r²SCAN predicts that Cu6Zn5Si (Cmmm) has a lightness in the CIE L*a*b* color space of 80, an a* of 2, a colour coordinate b* of -1 and a colour coordinate C* (CIELAB) of 3.
r2SCAN+rVV10 predicts that I-Cu2MoS4 has a cell volume per atom of 20.8 Å^3/atom.
r2SCAN+rVV10 shifted to the HSE06 gap gives Cs3Na2NpCl9 (P-3m1) a computed onset energy in excess of the band gap E_g of 0.53 eV, an E_onset (direct absorption, α = 10/μm) of 4.36 eV, a direct absorption coefficient at 589 nm of 0.00 per μm and an ideal solar cell efficiency η (thickness L = 0.5 μm, direct absorption) of 3.8 %.
r²SCAN predicts that Fr3AlH6 (Fm-3m) has an occupation n_3p per Al atom of 2.2, an occupied Al 3p band center relative to the valence band maximum of -2.21 eV, an occupation n_1s per H atom of 1.4 and an occupied H 1s band center relative to the valence band maximum of -1.69 eV.
r2SCAN+rVV10 with HSE06 band edges predicts that Fm-3m Co2FeSi(100) on Ibam SiS2(010) (remark: this method failed a lab check: a barrier's change between two metals on one substrate) has an n-SBH of 2.52 eV and a p-SBH of 1.35 eV.
r²SCAN predicts that YCo2Al2 (I4/mmm) has an intraband plasma frequency of 0.69 eV, an RMS Fermi velocity of 1.37 ×10⁵ m/s, a product of electrical resistivity ρ and carrier mean free path λ of 161 ×10⁻¹⁶ Ω m², a lowest plasma frequency ω_p of 0.31 eV, a max. plasma freq. of 0.81 eV and a ρλ product along the best axis of 118 ×10⁻¹⁶ Ω m².
a dielectric-dependent hybrid with spin–orbit coupling predicts that the Ba0.5Ca0.5HfO3–BiScO3 heterointerface, (001) orientation, at the in-plane lattice constant of LaInO3 has a hole barrier from Ba0.5Ca0.5HfO3 into BiScO3 of -1.139 eV, a computed energy gap of Ba0.5Ca0.5HfO3 of 6.078 eV and a computed energy gap of BiScO3 of 3.423 eV.
MACE-MPA-0 (machine-learned potential) predicts that α-V2O5 (Pmmn) (remark: doubtful: it relaxed to a cell whose proportions differ from the given one's by over 8%) has a lowest zone-centre optic mode frequency (negative when imaginary) of 59.14 1/cm.
r²SCAN predicts that ScAlIrO6 (P-31c) has an average Bader volume per Sc atom of 8.6 Å^3, an average Bader volume per Al atom of 3.1 Å^3, an average Bader volume per Ir atom of 10.5 Å^3 and an average Bader volume per O atom of 12.3 Å^3.
r²SCAN gives HfRh8 (I4/mmm) a Hf-site V_zz of -0.45 ×10²¹ V/m², a Hf-site field-gradient asymmetry parameter of 0.00, a magnitude of C_Q(Hf) of 36.9 MHz and a highest NQR transition frequency for Hf of 7.91 MHz.
HSE06 with spin–orbit coupling predicts that IrGeP (Pmn21) has a conductivity-to-relaxation-time ratio (undoped, a direction, 300 K) of 0.00017 ×10¹⁸ per Ω m s, a conductivity-to-relaxation-time ratio (undoped, a direction, 600 K) of 0.041 ×10¹⁸ per Ω m s, a conductivity-to-relaxation-time ratio (undoped, a direction, 900 K) of 0.40 ×10¹⁸ per Ω m s, a b-axis electrical conductivity per relaxation time σ/τ of the undoped material at room temperature of 0.00020 ×10¹⁸ per Ω m s, a b-axis electrical conductivity per relaxation time σ/τ of the undoped material at 600 K of 0.050 ×10¹⁸ per Ω m s and a b-axis electrical conductivity per relaxation time σ/τ of the undoped material at 900 K of 0.49 ×10¹⁸ per Ω m s.
HSE predicts that C8H7FO3 (C2) has a computed minimum direct band gap of 4.53 eV and a computed SOC-corrected band gap of 4.44 eV.